## LaPtAs (#187)
r2SCAN results
unit cell volume (3 atoms): 67.67 Å³

## BaHfSe3 (R-3c)
PBEsol results
unit cell volume (hexagonal axes): 817.2 Å³
number of formula units Z: 6

## SnIrS4 (Pbcm)
r2SCAN results
unit cell volume (48 atoms): 1058 Å³
volume per atom: 22.04 Å³

## In2Al2NAs3 (#6)
PET-OMat-S (machine-learned potential) results
unit cell volume: 175.5 Å³
number of atoms in the cell: 8
volume per atom: 21.94 Å³

## ordered Mg0.8Cd0.2O (#166)
PBE results
unit cell volume (hexagonal axes, 30 atoms): 312.0 Å³
volume per atom: 10.40 Å³

## TiOF (#92)
MACE-MPA-0 (machine-learned potential) results
unit cell volume (12 atoms): 142.0 Å³

## Zr3IrN (#63)
r2SCAN results
unit cell volume (Z = 4): 338.8 Å³
volume per atom: 16.94 Å³

## CdB2GeO6 (#148)
SCAN+rVV10 results
unit cell volume (hexagonal axes): 289.1 Å³
number of formula units Z: 3
volume per atom: 9.635 Å³

## CuTlSe2 (#122)
PET-OMat-S (machine-learned potential) results
unit cell volume: 425.0 Å³
number of formula units Z: 4

## HgCl (#171)
r²SCAN+rVV10 results
unit cell volume: 321.4 Å³
number of atoms in the cell: 12
volume per atom: 26.78 Å³

## Sn2AuIn (#225)
PET-OMat-S (machine-learned potential) results
unit cell volume (Z = 4): 398.2 Å³

## ZnCN2 (#122)
r²SCAN+rVV10 results
unit cell volume: 410.2 Å³
number of atoms in the cell: 32
volume per atom: 12.82 Å³

## InHBr (#71)
PBEsol results
unit cell volume (12 atoms): 312.7 Å³

## Tl3VO4 (#147)
r²SCAN+rVV10 results
unit cell volume (Z = 2): 315.0 Å³

## LaRhO3 (#62)
r2SCAN results
unit cell volume: 250.6 Å³
number of atoms in the cell: 20

## Na3LiWO5 (P-1)
PBEsol results
unit cell volume (Z = 2): 228.6 Å³

## Ti2MnFeIr2Al2 (#115)
rVV10 results
unit cell volume (8 atoms): 109.7 Å³

## TaRu3 (#221)
PET-OMAD-S (machine-learned potential) results
unit cell volume (4 atoms): 57.13 Å³

## ZrTeHCl (#160)
rVV10 results
unit cell volume (hexagonal axes, Z = 3): 244.8 Å³

## YScS2 (#8)
r2SCAN results
unit cell volume (Z = 2): 157.1 Å³

## LaKO2 (#194)
PBEsol results
unit cell volume: 173.7 Å³
number of atoms in the cell: 8

## zinc-blende InBi
LDA results
unit cell volume: 290.2 Å³
number of atoms in the cell: 8

## La2Sc2Si2N (#139)
MS-PBEl results
unit cell volume: 309.4 Å³
number of formula units Z: 2

## Mn4SiO4(TeO3)Cl2 (#11)
r²SCAN+U+rVV10 results
unit cell volume (30 atoms): 439.2 Å³